DFT results

crystal, space group, theory, remark, computed DD-RSH-CAM minimum direct gap minus fundamental gap [eV]
DyTm3O6 (dysprosium thulium oxide), Ia-3, DD-RSH-CAM, 4f levels left out, 0.03